Computed values

crystal; symmetry; system; functional; result
ZnTe; P63mc, No. 186; F-for-Te substitution, site 2b at 1/3 2/3 0.84; DFT-HSE06; "(-/+) charge transition level above the VBM 1.38 eV; (-/+) charge transition level below the CBM 0.95 eV"
InCuAg; I4/mmm, No. 139; -; DFT-r2SCAN; cell volume per atom 18 A^3/atom
TiYGe; I4/mmm, No. 139; (101) face, terminated by half a plane of Ti, with Y beneath; DFT-r2SCAN; atom-projected moment m of the Ti atoms closest to the surface 1.27 Bohr magnetons
PbGeO4; Pnc2, No. 30; -; DFT-r2SCAN; wavenumber of the lowest-lying optical phonon at the Brillouin zone centre (negative if imaginary) 96.18 cm^-1
RhMnTa2; P4/mmm, No. 123; -; DFT-r2SCAN; "ωp 4.87 eV; √⟨v_F²⟩ 4.77 ×10⁵ m/s; product of resistivity and mean free path 10.3 ×10⁻¹⁶ Ω m²; smallest principal plasma frequency 4.02 eV; maximum plasma frequency 5.25 eV; ρλ product along the best axis 8.79 ×10⁻¹⁶ Ω m²"
PtRh3Sc4; R-3m, No. 166; -; DFT-r2SCAN; "average Bader volume per Sc atom 10.1 Å3; average Bader volume per Rh atom 22.9 Å3; average Bader volume per Pt atom 25.6 Å3"
InNaSi2O6 clinopyroxene; -; at 600 K; DFT-r2SCAN; "3rd-order/2nd-order force ratio in percent for thermal displacements with classical statistics 20; 4ph percentage of the scattering rate of heat-carrying modes 25; coherence contribution to lattice thermal conductivity in percent 28"
ScSbS3; P21/m, No. 11; (001) face, terminated by 2 S, with Sb beneath; r2SCAN+rVV10; γ_surf 0.1 J/m²
Fe3VSe4; P-43m, No. 215; -; DFT-PBEsol; computed E_gap 0.0 eV
MgNi2O4; I41/a; (101) surface, ending in 2 O over 3 Ni, from the bulk band edges; DFT-r2SCAN; surface ionization potential 6.9 eV
BeZnSi2P4; I-4; Fe on Si's site; the study of a defect in HSE06 (with r2SCAN's lattice and size correction); "donor level below the CBM (HSE06) 1.69 eV; HSE06 acceptor ionisation energy of the defect, measured from the top of the valence band 0.59 eV; ionisation energy of the defect's deepest level with respect to the nearer band edge (HSE06) 0.59 eV"
rocksalt ScAs; Fm-3m, No. 225; -; DFT-r2SCAN; shortest Sc–As bond length 2.74 Å